{"compound": "ordered Mg0.5Zn0.5Se", "space_group": "P3m1", "method": "PBEsol+D3", "volume of the conventional unit cell (4 atoms) [Å³]": 96.95, "volume per atom [Å³]": 24.24}
{"compound": "Pt3Mo", "space_group": "Pmmn", "method": "r²SCAN+SOC", "unit cell volume [Å³]": 121.4, "number of atoms in the cell": 8}
{"compound": "NaPb2SbS4", "space_group": "Cm", "method": "DFT (r2SCAN)", "unit cell volume [Å³]": 413.0, "number of formula units Z": 2}
{"compound": "Be3V2Ge", "space_group": "P6_3/mmc", "method": "DFT (r2SCAN)", "unit cell volume (Z = 2) [Å³]": 125.9, "volume per atom [Å³]": 10.49}
{"compound": "In4AuPtBa2", "space_group": "Amm2", "method": "DFT (r2SCAN)", "unit cell volume [Å³]": 447.8, "number of atoms in the cell": 16}
{"compound": "ordered MoS0.5Te1.5", "space_group": "Pmn2_1", "method": "SCAN+rVV10", "volume of the conventional unit cell (12 atoms) [Å³]": 282.8}
{"compound": "KEuSiS4", "space_group": "P21", "method": "DFT (r2SCAN)", "volume of the unit cell (Z = 2) [Å³]": 361.9}
{"compound": "PtRu", "space_group": "P4/mmm", "method": "MACE-MPA-0 (machine-learned potential)", "cell volume V (2 atoms) [Å³]": 29.27}
{"compound": "Cd3AlGaSnO8", "space_group": "Cm", "method": "MACE-MPA-0 (machine-learned potential)", "cell volume (28 atoms) [Å³]": 364.8}
{"compound": "Ti30N31", "space_group": "P3m1", "method": "DFT (r2SCAN)", "volume of the conventional unit cell (Z = 1) [Å³]": 578.3, "volume per atom [Å³]": 9.480}
{"compound": "As4Te3S3", "space_group": "Cm", "method": "HSE06+D3", "conventional cell volume [Å³]": 507.7, "number of formula units Z": 2, "volume per atom [Å³]": 25.38}
{"compound": "rocksalt TaC", "method": "DFT (r2SCAN)", "unit cell volume [Å³]": 88.85, "number of formula units Z": 4}
{"compound": "Cs8Zr3Ti11GeTaAsO35", "space_group": "P1", "method": "DFT (r2SCAN)", "unit cell volume [Å³]": 1076, "number of atoms in the cell": 60}
{"compound": "Tb2SeS3", "space_group": "Cc", "method": "DFT (r2SCAN)", "volume of the unit cell [Å³]": 508.6, "number of formula units Z": 4}
{"compound": "MoNbTi2Si8", "space_group": "Pmm2", "method": "DFT (PBE)", "cell volume [Å³]": 174.1, "number of formula units Z": 1}
{"compound": "ZnNa2Ge2Se6", "space_group": "I4/mcm", "method": "optB88-vdW", "conventional cell volume (44 atoms) [Å³]": 1157, "volume per atom [Å³]": 26.29}
{"compound": "NiTaB", "space_group": "Cmcm", "method": "DFT (PBEsol)", "unit cell volume [Å³]": 130.6, "number of formula units Z": 4, "volume per atom [Å³]": 10.89}
{"compound": "Zr3GeN2", "space_group": "P63/mmc", "method": "DFT (r2SCAN)", "cell volume V (Z = 2) [Å³]": 174.1, "volume per atom [Å³]": 14.51}
{"compound": "1T-NbTe2", "method": "r²SCAN+rVV10", "cell volume V (Z = 1) [Å³]": 81.57, "volume per atom [Å³]": 27.19}
{"compound": "Mn6C", "space_group": "P-31m", "method": "DFT (PBEsol)", "volume of the unit cell (7 atoms) [Å³]": 68.31, "volume per atom [Å³]": 9.759}
{"compound": "InP", "space_group": "P4_2/mnm", "method": "DFT (PBEsol)", "volume of the conventional unit cell [Å³]": 214.4, "number of formula units Z": 4, "volume per atom [Å³]": 26.80}
{"compound": "AlYO3", "space_group": "Imma", "method": "DFT (LDA)", "cell volume [Å³]": 195.0, "number of atoms in the cell": 20, "volume per atom [Å³]": 9.749}
{"compound": "Rh4MgLa2As3", "space_group": "P-4m2", "method": "DFT (r2SCAN)", "volume of the conventional unit cell (Z = 1) [Å³]": 186.5, "volume per atom [Å³]": 18.65}
{"compound": "NbTiSr2O6", "space_group": "I4/m", "method": "DFT (PBEsol)", "unit cell volume [Å³]": 247.0, "number of formula units Z": 2}